First-principles data

Task: estimate the r²SCAN result for La4Ag3 (I4/mmm).
Answer: B 38.4 GPa

Q: What does r²SCAN give for La2OSeF2 (R-3m) (at 300 K)?
A: The a-axis κ_ph within one 100 nm crystallite is 3.2 W/m-K, the single-grain lattice thermal conductivity κ_l (b axis, 100 nm grain) is 3.2 W/m-K and the c-axis κ_ph within one 100 nm crystallite is 1.6 W/m-K.

Task: estimate the r²SCAN result for Au2AgBa4 (Pnma, orthorhombic).
Answer: Ba 5d PDOS at E_F (states/eV/Ba atom) 0.64, Ag 4d PDOS at E_F (states/eV/Ag atom) 0.012 and Au 5d PDOS at E_F (states/eV/Au atom) 0.018

Q: What does r²SCAN give for a neutral P-site vacancy in strontium sulfoapatite (Sr10P6O24S) (P-rich regime)?
A: The formation energy before geometry optimization is 17.55 eV and the net magnetic moment change Δμ is 1 μB.

Q: What does r²SCAN give for a (1 1 1) slab of CsCl-type CdY (outermost layer half a layer of Cd, subsurface Y)?
A: The work function is 3.25 eV.

Task: estimate the r²SCAN+rVV10 result for Y4SbTe3 (Cmmm).
Answer: bare conduction-electron plasma energy E_p 4.55 eV, unscreened plasma energy (minimum over polarisation directions) 4.35 eV, lowest volume plasmon energy E_p 1.74 eV, transparency window width above the plasmon energy 0.00 eV, solar absorptance at zero transmittance 51 % and luminous transmittance of a 10 nm thick film 69 %

Q: What does r²SCAN+rVV10 give for SnBeN2 (Pna2_1, orthorhombic)?
A: The ΔE_f is -0.53 eV/atom.

Q: What does r²SCAN give for TlAcSe2O8 (C2/m, monoclinic)?
A: The ΔE_f is -1.49 eV/atom.

Q: What does r²SCAN+rVV10 with HSE06 band edges give for a Br atom occupying a Se lattice site in ordered MgTe0.5Se0.5 (P3m1, trigonal) (at the defect's most favorable μ limit) (remark: further charges may be stable)?
A: The formation energy in the +1 charge state with the Fermi level at the valence band maximum is -1.32 eV and the formation energy in the -1 charge state with the Fermi level at the valence band maximum is 4.36 eV.

Q: What does r²SCAN+U give for VCe2RaO5 (Immm, orthorhombic)?
A: The c-axis electron effective mass is 0.69 m_0, the electron effective mass along b is 0.94 m_0 and the electron effective mass along the a axis is 4.1 m_0.

Task: estimate the r²SCAN result for Zn3PdY2 (Pmm2, orthorhombic).
Answer: compression modulus 80 GPa

Q: What does r²SCAN+rVV10 give for Sn2InS4 (C2/m, monoclinic)?
A: The G is 19 GPa and the Young's modulus (Y) is 50 GPa.